1. sphalerite zinc(II) selenide, (Cl_Se–V_Se) defect complex: r2SCAN (remark: the host may rearrange around Cl_Se–v_Se(0); the host may rearrange around Cl_Se–v_Se(-1)) metastable transition level above valence band (0/-1) 1.53 eV
2. wurtzite gallium(III) nitride, (Ca_Ga–Li_Ga) defect complex: HSE06 (remark: the host may rearrange around Ca_Ga–Li_Ga(0)) metastable transition level above valence band (0/-1) 1.67 eV, metastable transition level below conduction band (0/-1) 1.53 eV
3. wurtzite BeO (P63mc), B on Be's site next to B on Be's site: r2SCAN (remark: B_Be–B_Be(-6) has rearranged away from the named sites; some electrons of B_Be–B_Be(-6) may be the host's own; B_Be–B_Be(-6) may not be converged) metastable transition level above valence band (-5/-6) 7.45 eV
4. hexagonal lanthana, (N_O–Si_La) defect complex: HSE06 metastable transition level above valence band (0/-1) 4.78 eV, metastable transition level below conduction band (0/-1) 0.53 eV, metastable transition level above valence band (-1/-2) 4.70 eV, metastable transition level below conduction band (-1/-2) 0.60 eV
5. germanium-I, (Bi_Ge–O_i) defect complex: r2SCAN (remark: the host may rearrange around Bi_Ge–O_i(-1)) metastable transition level above valence band (0/-1) 0.19 eV
6. zircon-type ZrSiO4, (F_O–Y_Zr) defect complex: r2SCAN (remark: the host may rearrange around F_O–Y_Zr(-2)) metastable transition level above valence band (-1/-2) 4.61 eV
7. quartz (silicon dioxide) (P3221), (Ge_Si–Ge_Si) defect complex: HSE06 metastable transition level above valence band (0/-1) 7.02 eV, metastable transition level below conduction band (0/-1) 0.76 eV
8. monoclinic gallium(III) oxide, (Al_Ga–O_i) defect complex: r2SCAN metastable transition level above valence band (0/-1) 2.47 eV, metastable transition level above valence band (-1/-2) 2.15 eV